First-principles data

r2SCAN+rVV10 with HSE06 band edges run on SnZnCuAgTe₄ (I4̄, #82), substitutional Al on the Zn site, at the chemical potential limit most favorable to the defect finished: formation energy for EF in the middle of the band gap = 0.41 eV